DFT results

crystal & space group & functional & result \\
\hline
CaPbPd & P6̄2m, No. 189 & DFT (r2SCAN) & unscreened plasma energy of the conduction electrons 3.69 eV; unscreened plasma energy (minimum over polarisation directions) 3.35 eV; lowest plasmon energy 10.29 eV; solar absorptance of an opaque sample 43 %; fraction of daylight transmitted by a 10-nm-thick film 24 %; energy width ΔE of the hyperbolic window 0.00 eV \\
ThNi4Cd & F-43m & DFT (r2SCAN) & unscreened plasma energy of the conduction electrons 1.98 eV; lowest plasmon energy 10.68 eV; −Re(ε)/Im(ε) at a wavelength of 633 nm 0.10; solar absorptance of an opaque sample 42 %; fraction of daylight transmitted by a 10-nm-thick film 25 %; mean imaginary dielectric constant ε₂ due to interband transitions at wavelengths of 800 to 2500 nm 52 \\
HfPPd₅ & P4/mmm, No. 123 & DFT (r2SCAN) & unscreened plasma energy of the conduction electrons 2.90 eV; solar absorptance of an opaque sample 46 %; fraction of daylight transmitted by a 10-nm-thick film 15 %; energy width ΔE of the hyperbolic window 0.00 eV; mean imaginary dielectric constant ε₂ due to interband transitions at wavelengths of 800 to 2500 nm 25 \\
AlGa₄La₂Pd₃ & P4̄m2, No. 115 & DFT (r2SCAN) & unscreened plasma energy of the conduction electrons 4.22 eV; unscreened plasma energy (minimum over polarisation directions) 2.78 eV; lowest plasmon energy 13.14 eV; −Re(ε)/Im(ε) at a wavelength of 633 nm 0.37; solar absorptance of an opaque sample 38 %; fraction of daylight transmitted by a 10-nm-thick film 31 % \\
CuSe & Cmcm, No. 63 & DFT (r2SCAN) & unscreened plasma energy of the conduction electrons 3.23 eV; unscreened plasma energy (minimum over polarisation directions) 1.36 eV; lowest plasmon energy 1.75 eV; transparency window width above the plasmon energy 0.00 eV; solar absorptance of an opaque sample 60 % \\
FeGaNiTi & F4̄3m, No. 216 & DFT (r2SCAN) & unscreened plasma energy of the conduction electrons 3.27 eV; lowest plasmon energy 16.08 eV; solar absorptance of an opaque sample 47 %; fraction of daylight transmitted by a 10-nm-thick film 22 %; mean imaginary dielectric constant ε₂ due to interband transitions at wavelengths of 800 to 2500 nm 32 \\
Heusler CuRh₂Sn & - & DFT (r2SCAN) & unscreened plasma energy of the conduction electrons 5.10 eV; lowest plasmon energy 18.87 eV; −Re(ε)/Im(ε) at a wavelength of 633 nm 0.13; solar absorptance of an opaque sample 43 %; fraction of daylight transmitted by a 10-nm-thick film 27 %; mean imaginary dielectric constant ε₂ due to interband transitions at wavelengths of 800 to 2500 nm 22 \\
AuBaGe₂In & I4mm, No. 107 & DFT (r2SCAN) & unscreened plasma energy of the conduction electrons 5.41 eV; unscreened plasma energy (minimum over polarisation directions) 4.03 eV; lowest plasmon energy 11.20 eV; −Re(ε)/Im(ε) at a wavelength of 633 nm 0.11; solar absorptance of an opaque sample 38 %; fraction of daylight transmitted by a 10-nm-thick film 33 % \\
Ta4WIr5 & P4/mmm & DFT (r2SCAN) & unscreened plasma energy of the conduction electrons 7.23 eV; unscreened plasma energy (minimum over polarisation directions) 6.47 eV; lowest plasmon energy 14.64 eV; solar absorptance of an opaque sample 39 %; fraction of daylight transmitted by a 10-nm-thick film 18 %; energy width ΔE of the hyperbolic window 0.00 eV \\
Al₂Cu₂Hf₂NiRh & P4̄m2, No. 115 & DFT (r2SCAN) & unscreened plasma energy of the conduction electrons 3.85 eV; unscreened plasma energy (minimum over polarisation directions) 3.77 eV; lowest plasmon energy 16.21 eV; −Re(ε)/Im(ε) at a wavelength of 633 nm 0.02; solar absorptance of an opaque sample 47 %; fraction of daylight transmitted by a 10-nm-thick film 37 % \\
Ba₃Ga₉Ni₂ & Immm, No. 71 & DFT (r2SCAN) & unscreened plasma energy of the conduction electrons 3.14 eV; unscreened plasma energy (minimum over polarisation directions) 2.63 eV; lowest plasmon energy 11.74 eV; −Re(ε)/Im(ε) at a wavelength of 633 nm 0.08; solar absorptance of an opaque sample 43 %; fraction of daylight transmitted by a 10-nm-thick film 24 % \\
Ag₃CuZn₁₂ & P4/mmm, No. 123 & DFT (r2SCAN) & unscreened plasma energy of the conduction electrons 8.75 eV; unscreened plasma energy (minimum over polarisation directions) 8.50 eV; lowest plasmon energy 11.45 eV; −Re(ε)/Im(ε) at a wavelength of 633 nm 1.2; solar absorptance of an opaque sample 18 %; fraction of daylight transmitted by a 10-nm-thick film 17 % \\
AlB₄Mo₃ & Pmmm, No. 47 & DFT (r2SCAN) & unscreened plasma energy of the conduction electrons 4.59 eV; unscreened plasma energy (minimum over polarisation directions) 2.76 eV; lowest plasmon energy 23.69 eV; solar absorptance of an opaque sample 44 %; fraction of daylight transmitted by a 10-nm-thick film 17 %; energy width ΔE of the hyperbolic window 0.00 eV \\
Cu₄NiPd & P4/mmm, No. 123 & DFT (r2SCAN) & unscreened plasma energy of the conduction electrons 5.94 eV; −Re(ε)/Im(ε) at a wavelength of 633 nm 0.59; solar absorptance of an opaque sample 32 %; fraction of daylight transmitted by a 10-nm-thick film 26 %; energy width ΔE of the hyperbolic window 0.00 eV; mean imaginary dielectric constant ε₂ due to interband transitions at wavelengths of 800 to 2500 nm 34 \\
CaGe₂Zn₂ & C2/m, No. 12 & DFT (r2SCAN) & unscreened plasma energy of the conduction electrons 1.85 eV; unscreened plasma energy (minimum over polarisation directions) 1.68 eV; lowest plasmon energy 14.33 eV; solar absorptance of an opaque sample 45 %; fraction of daylight transmitted by a 10-nm-thick film 16 %; energy width ΔE of the hyperbolic window 0.00 eV \\
anticotunnite GeMg₂ & - & DFT (r2SCAN) & unscreened plasma energy of the conduction electrons 2.17 eV; unscreened plasma energy (minimum over polarisation directions) 1.82 eV; lowest plasmon energy 13.88 eV; solar absorptance of an opaque sample 47 %; fraction of daylight transmitted by a 10-nm-thick film 13 %; energy width ΔE of the hyperbolic window 0.00 eV \\